Computed values

HSE06+BSE predicts that CS2 (P42/mnm) has a binding energy of the lowest direct exciton of 2.849 eV and an energy of the lowest bright exciton of 3.382 eV.
HSE06+BSE predicts that strontium zirconium oxide (C2/m) has a binding energy of the lowest direct exciton of 0.675 eV and a refractive index at 589 nm with excitons of 2.011.
HSE06+BSE predicts that InAcF₆ (R-3m) (at 8 GPa) has a binding energy of the lowest direct exciton of 1.150 eV and a refractive index at 589 nm with excitons of 1.665.
HSE06+BSE gives cubic double perovskite InKCs₂Cl₆ a binding energy of the lowest direct exciton of 1.391 eV, an energy of the lowest bright exciton of 4.178 eV and a refractive index at 589 nm with excitons of 1.770.
HSE06+BSE gives AlAgGeS₄ (I-4) (+2% uniaxial strain along [001]) a binding energy of the lowest direct exciton of 0.428 eV, a reflectance at 589 nm of 19.76 % and a refractive index at 589 nm of 2.600.
HSE06+BSE predicts that Li₂SrO₂ (I4₁/amd) has a binding energy of the lowest direct exciton of 0.676 eV, an energy of the lowest bright exciton of 4.132 eV and a refractive index at 589 nm with excitons of 1.930.
HSE06+BSE gives CaLa2PbO6 (R-3) (on the lattice of CaLa2GeO6) (remark: doubtful) a binding energy of the lowest direct exciton of 0.611 eV and a refractive index at 589 nm with excitons of 2.174.
HSE06+BSE predicts that AsOF (Cc) has a binding energy of the lowest direct exciton of 1.174 eV, an energy of the lowest bright exciton of 4.448 eV and a refractive index at 589 nm with excitons of 1.886.
G0W0+BSE gives NBrCl (P-1) (+0.8% biaxial strain in the (100) plane) a binding energy of the lowest direct exciton of 1.868 eV, an energy of the lowest bright exciton of 4.215 eV and a refractive index at 589 nm with excitons of 1.926.
HSE06+BSE gives Si₆H₁₆O₄P₂ (P-1) a binding energy of the lowest direct exciton of 1.216 eV and a refractive index at 589 nm with excitons of 1.976.
HSE06+BSE predicts that cubic strontium fluoride (+4.5% shear strain between [001] and [110]) has a binding energy of the lowest direct exciton of 1.282 eV, an energy of the lowest bright exciton of 7.811 eV and a refractive index at 589 nm with excitons of 1.563. In the lab, unstrained SrF2 (Fm-3m) shows a refractive index of 1.438 (at 589 nm, 298 K).
HSE06+BSE gives Na2BaSrB2O6 (C2/m) (C2/m order with 40% unlike pairs) a binding energy of the lowest direct exciton of 0.752 eV and a refractive index at 589 nm with excitons of 1.783.
HSE06+BSE predicts that YScC3N6 (Cm) has a binding energy of the lowest direct exciton of 0.778 eV, an energy of the lowest bright exciton of 2.679 eV, a reflectance at 589 nm of 16.94 % and a refractive index at 589 nm of 2.399.
HSE06+BSE predicts that NbNO₂F₆ (C2/m) (on the lattice of VNO2F6) has a binding energy of the lowest direct exciton of 2.982 eV, an energy of the lowest bright exciton of 4.393 eV and a refractive index at 589 nm with excitons of 1.682.
HSE06+BSE predicts that scheelite-type lutetium orthovanadate (remark: doubtful) has a binding energy of the lowest direct exciton of 0.825 eV, an energy of the lowest bright exciton of 3.875 eV and a refractive index at 589 nm with excitons of 2.325.
HSE06+BSE gives YOF (F-43m) (on the lattice of LaOF) a binding energy of the lowest direct exciton of 0.962 eV, an energy of the lowest bright exciton of 5.491 eV and a refractive index at 589 nm with excitons of 1.988. Experiment gives unstrained YOF (orthorhombic) a refractive index of 1.76 (at 589 nm).
HSE06+BSE gives Ta₂LuLaO₈ (C2) (remark: doubtful) a binding energy of the lowest direct exciton of 0.921 eV, an energy of the lowest bright exciton of 5.368 eV and a refractive index at 589 nm with excitons of 2.177.
HSE06+BSE predicts that LiCN (Pnma) (+2.4% shear strain between [001] and [010]) has a binding energy of the lowest direct exciton of 3.438 eV, an energy of the lowest bright exciton of 3.963 eV and a refractive index at 589 nm with excitons of 1.516.
HSE06+BSE predicts that a sheet of PbB₂O₃F₂ (P31m) (1 layer) has a binding energy of the lowest direct exciton of 2.088 eV and an energy of the lowest bright exciton of 3.157 eV.
HSE06+BSE gives the (10-10) face of AlGeO₃ (P-31m) (4.2 Å film) a binding energy of the lowest direct exciton of 1.759 eV and an energy of the lowest bright exciton of 2.581 eV.
HSE06+BSE predicts that CaMgSeS (Amm2) (-2.4% uniaxial strain along [010]) has a binding energy of the lowest direct exciton of 0.433 eV and a refractive index at 589 nm with excitons of 2.454.
HSE06+BSE gives Ag3ScCl6 (R-3) a binding energy of the lowest direct exciton of 0.664 eV, an energy of the lowest bright exciton of 3.814 eV and a refractive index at 589 nm with excitons of 2.174.
HSE06+BSE gives LaCN₂Br (P2₁/m) (remark: doubtful) a binding energy of the lowest direct exciton of 0.761 eV, an energy of the lowest bright exciton of 4.009 eV and a refractive index at 589 nm with excitons of 2.250.
HSE06+BSE gives Cs2HfF6 (P-3m1) a binding energy of the lowest direct exciton of 3.015 eV, an energy of the lowest bright exciton of 6.709 eV and a refractive index at 589 nm with excitons of 1.615.